Compound; Symmetry; Functional; Remark; Result
Au2CuSn4; C2/m; r²SCAN; -; "unit cell volume 315.1 Å³; number of atoms in the cell 14; volume per atom 22.50 Å³"
ScRh2Ir; Cmmm; r²SCAN; -; unit cell volume (Z = 2) 118.6 Å³
AuIn; P6_3/mmc; PBEsol; -; "unit cell volume 87.74 Å³; number of atoms in the cell 4"
RbNa2AgO2; Pnnm; r²SCAN; -; "cell volume 226.3 Å³; number of formula units Z 2; volume per atom 18.86 Å³"
CaAg2SiSe3S; P1; TM; doubtful: it relaxed to a cell whose proportions differ from the given one's by over 8%; "cell volume V 182.5 Å³; number of atoms in the cell 8"
Ga2AlP2N; P3m1; LDA; -; "unit cell volume 101.0 Å³; number of atoms in the cell 6"
Ga6AsN5; P31m; PET-MAD-S 1.6 (machine-learned potential); -; "unit-cell volume 154.4 Å³; number of formula units Z 1"
ScPdAs; Pnma; r²SCAN; -; "unit cell volume (12 atoms) 204.9 Å³; volume per atom 17.08 Å³"
ZrN; P6_3/mmc; PBEsol; -; "cell volume V (Z = 2) 49.13 Å³; volume per atom 12.28 Å³"
Au4Ga; I-42m; r²SCAN; -; "conventional cell volume 189.0 Å³; number of formula units Z 2"
Ta8NiSe; P4/nmm; r2SCAN+rVV10; -; "unit cell volume 349.2 Å³; number of formula units Z 2"
B2C3N2; P-6; PBE; -; "unit cell volume 176.1 Å³; number of formula units Z 2"